Simulation summary

Within r²SCAN, ScCo<sub>3</sub>C in Cmcm is found to have a magnetic moment of 0.00 μB per formula unit.
Within r²SCAN, Fe4Pd5Pt in P4/mmm is found to have a total spin moment of 14.56 μB/formula unit.
Within r²SCAN, KInCl3F in P-6 is found to have a magnetic moment of 0.00 μB/formula unit.
Within r²SCAN, CaCo2Pt2 in I4/mmm is found to have a net magnetic moment of 4.52 μB per formula unit.
Within GGA-PBEsol, NpReB<sub>4</sub> in Pbam (remark: the magnetic order is undecided) is found to have a magnetic moment of 0.00 μB/formula unit.
iron(III) antimonate in Cmmm was studied in HISS (remark: other calculations of this phase find no net moment), where its magnetic moment per formula unit equals 5.00 μB.
Within r²SCAN, Ni6Co3Cu2Al in Immm (remark: another spin order may be lower) is found to have a magnetic moment per formula unit of 8.09 μB.
Within RPBE, FeCoP in Amm2 (remark: another spin order may be lower) is found to have a magnetic moment per formula unit of 2.11 μB.
LaMoO<sub>4</sub> in I4<sub>1</sub>/amd was studied in r²SCAN (remark: another spin order may be lower), where its total magnetic moment per formula unit equals 1.00 μB.
Within GGA-PBEsol, BaCoSnTe<sub>4</sub> in I-4 (remark: another spin order may be lower) is found to have a magnetic moment of 2.97 μB per formula unit.
Within r2SCAN+rVV10, Mg<sub>2</sub>CdTeSe<sub>2</sub> in Cmc2<sub>1</sub> is found to have a total spin moment of 0.00 μB/formula unit.
Within SCAN, K2CrOCl5 in Cm (remark: another spin order may be lower) is found to have a total magnetic moment of 1.00 μB/formula unit.